L12 HfPt3; DFT (r2SCAN); wavelength (dip in reflectance): 520 nm; reflectance (dip in reflectance): 51 %
AuGeP (C2); r2SCAN + SOC (remark: The undoped crystal's own electrons and holes change the coefficient by 10 μV/K or more up to 10¹⁸ per cm³ at 600 K and up to 10¹⁹ at 900 K, and the second set's often at heavier doping and lower temperature too. Those values hang on the gap, and on giving electrons and holes the same relaxation time. r2SCAN usually makes a gap too narrow. HSE06 gives these bands a gap of 0.57 eV); undoped conductivity over relaxation time (300 K): 0.0011 ×10¹⁸ per Ω m s; undoped conductivity over relaxation time (600 K): 0.15 ×10¹⁸ per Ω m s; undoped conductivity over relaxation time (900 K): 1.1 ×10¹⁸ per Ω m s
Mg4Cu3Ge (C2/m); DFT (PBEsol); density of states within about 0.4 eV of the Fermi level: 0.289 states/eV per atom
Ba6RhS2Cl3 (C2/m); r2SCAN+rVV10; formation energy: -1.98 eV per atom
InGa2AlSe6 (C2/c); r2SCAN+rVV10; energy above hull: 68 meV/atom; cohesive energy: 3.57 eV/atom; density: 5.31 g/cm³
SrMnO2I (Cmcm); r2SCAN + SOC; magnetic anisotropy constant: 0.89 MJ/m³; magnetic anisotropy energy: 0.60 meV per magnetic atom
HgCd4SSe4 (Imm2); DFT (PBEsol); lowest optical phonon at the zone centre (negative if imaginary): 25.55 cm⁻¹; mean lattice thermal conductivity at 300 K: 2.203 W/(m K); mean lattice thermal conductivity at 300 K with a single isotope of each element: 2.225 W/(m K)
CsPaOS2 (P2_1/m); r2SCAN+rVV10; formation energy: -2.32 eV per atom
glassy Zr0.3333O0.6667, substitutional molybdenum on the zirconium site (Mo_Zr), site average; hybrid DFT (HSE06) (remark: this method failed its lab check; a learned potential made the glass); effective correlation energy U (charge +1): 0.64 eV; effective correlation energy U (charge 0): 0.67 eV
Hf2Ta2C3 (C2/m); DFT (r2SCAN); volume: 13.3 Å³ per atom
amorphous Zr50Hf25Y25 oxide; r2SCAN+rVV10 (remark: a learned potential made the glass; this method failed its lab check; its conductivities tend to be low); Allen-Feldman thermal conductivity at 300 K: 0.931 W/(m K); thermal diffusivity at 300 K: 0.372 mm²/s
W3Rh (Immm), keeping the W3Ag lattice; r2SCAN+rVV10; density of states within about 0.2 eV of the Fermi level: 0.924 states/eV per atom; mean Fermi velocity: 3.488 10⁵ m/s
HfTiCu3 (P4/nmm); DFT (r2SCAN); sizes of spin moments (with spin-orbit coupling, Hf): 0.16 μB
RaSrPdF6 (Aea2); DFT (r2SCAN); energy above hull: 26 meV/atom; cohesive energy: 4.64 eV/atom; density: 5.63 g/cm³; formation energy with spin-orbit coupling: -3.234 eV/atom
LaOBr (001) on Au (100); r2SCAN+rVV10 (remark: this method missed its lab check); electronic permittivity of the film along the normal: 4.26
K2TiHF7 (P2_1/m), CB electrons; HSE06 + SOC (remark: The electrons are so heavy that they may hop rather than move in bands, which the calculation assumes); Seebeck coefficient at 900 K (doping 1e+18 per cm³): -929 μV/K; Seebeck coefficient at 900 K (doping 1e+19 per cm³): -731 μV/K; Seebeck coefficient at 900 K (doping 1e+20 per cm³): -532 μV/K; Seebeck coefficient at 900 K (doping 1e+21 per cm³): -332 μV/K
Mo2Se3S (P-6m2); r2SCAN+rVV10; vibrational free energy (50 K): 42 meV/atom; vibrational free energy (100 K): 39 meV/atom; vibrational free energy (200 K): 26 meV/atom; vibrational free energy (298 K): 3 meV/atom; vibrational free energy (600 K): -109 meV/atom; vibrational free energy (1000 K): -316 meV/atom
RhSbSe (P2_13), substitutional bromine on the selenium site (Br_Se); hybrid DFT (HSE06) (remark: further charges may be stable); transition level above valence band (+1/0): 1.14 eV; transition level below conduction band (+1/0): 0.05 eV
CaNi3As2 (C2/m); DFT (r2SCAN); width of hyperbolic range: 0.00 eV; mean interband ε2 from 800 to 2500 nm: 35
PtS2Cl2 (C2/m); r2SCAN+rVV10; exfoliation energy: 18.2 meV/Å²; exfoliation energy: 57 meV/atom; layer ionisation energy: 7.07 eV
TbCuAl2 (Cmcm); DFT (r2SCAN); volume: 18.1 Å³ per atom
SrPtGe2 (Cmcm); DFT (r2SCAN); field gradient Vzz (Sr): 2.29 ×10²¹ V/m²; field gradient's asymmetry (Sr): 0.20; quadrupole coupling size (Sr): 16.9 MHz; highest NQR line (Sr): 2.80 MHz
ThPtSi (I41md); DFT (r2SCAN); states at the Fermi level per eV per atom of its element (Th 6d): 0.99; states at the Fermi level per eV per atom of its element (Th 5f): 0.26; states at the Fermi level per eV per atom of its element (Pt 5d): 0.24; states at the Fermi level per eV per atom of its element (Si 3p): 0.40
Ir3Se2Te4 (C2/m); PET-OMat-S (machine-learned potential); volume: 23.0 Å³ per atom